[r2SCAN meta-GGA] BiBO3 (space group Pna21): density = 7.15 g/cc, ΔE vs. competing phases = 40 meV/atom, cohesion energy = 5.34 eV per atom
[GGA-PBEsol] body-centered tetragonal indium: basal-plane ρλ = 6.687 10⁻¹⁶ Ω m², ρλ along the c-axis = 7.515 10⁻¹⁶ Ω m²
[r2SCAN meta-GGA] YNi3Cu2 (space group P6/mmm, #191): bulk modulus B0 = 152 GPa
[r²SCAN+rVV10] CsBeI3 (space group Immm): cell volume per atom = 39.8 Å³/atom
[r²SCAN+rVV10] CsTlTe3 (space group P21/c, #14): density = 5.69 g/cc, ΔE vs. competing phases = 52 meV/atom, cohesion energy = 2.66 eV per atom
[HSE06 hybrid DFT] MgCuP (space group Pnma, #62): calculated smallest direct band-gap energy Eg,dir = 1.45 eV
[r2SCAN meta-GGA] Zr2Fe3Al (space group R-3m, #166): largest atomic magnetic moment = 2.42 Bohr magnetons, net magnetization = 0.00 T, absolute DOS spin polarization at EF = 0.0 %, E(lowest non-FM order) − E(FM) = -10 meV per magnetic atom
[r²SCAN+rVV10] Li2HfTeO6 (space group R3): magnetic moment = 0.00 μ_B/atom